First-principles data

r²SCAN gives monoclinic WFe2Ni2 in No. 12 a states at the Fermi level of 0.56 per eV per atom.
r²SCAN gives La2Mg4PdAu in Amm2 a states at the Fermi level of 0.50 per eV per atom.
r²SCAN+rVV10 gives triclinic C12H11N3OS in No. 2 an electron effective mass of 2.30 electron masses.
r²SCAN+rVV10 predicts that monoclinic BiIn3S6 in No. 11 has an energy above competing phases of 28 meV/atom.
r²SCAN gives tetragonal ScCuAg in No. 123 a resistivity times mean free path along worst axis of 22.5 ×10⁻¹⁶ Ω m².
rev-vdW-DF2 gives Cu2VTe3Se in Cm a formation energy of -0.18 eV per atom.
r²SCAN+rVV10 predicts that monoclinic Cs2Ge3Cl8 in No. 12 has a formation energy of -1.35 eV per atom.
r²SCAN predicts that monoclinic YCu2Sn2 in No. 12 has a reflectance (450 nm) of 52 %, a reflectance (550 nm) of 56 %, a reflectance (633 nm) of 56 % and a reflectance (650 nm) of 55 %.
GGA-PBEsol gives IrSi3 in P63mc a magnetic moment of 0.00 μB per atom.
PET-OMAD-S (machine-learned potential) gives monoclinic BeCu2GeSeS3 in No. 8 a bulk modulus of 82 GPa.
r²SCAN+rVV10 predicts that orthorhombic Fr4RbBr5 in No. 71 has an electrons per atom (filled shells, Rb 4p) of 6.0, a band centre from the valence band top (filled shells, Rb 4p) of -8.93 eV, an electrons per atom (filled shells, Br 4p) of 5.8 and a band centre from the valence band top (filled shells, Br 4p) of -0.34 eV.
r²SCAN predicts that hexagonal TmPtIn in No. 189 has a superconducting temperature at other mu star without 4f moments (0.10) of 1.5 K and a superconducting temperature at other mu star without 4f moments (0.16) of 0.48 K.